First-principles data

Meep, on r2SCAN run on Re8CuSi5 in P4/mmm finished: extinction ratio of the wire grid at 365 nm = 43.8 dB, wire grid polarizer transmission (365 nm) = 63 %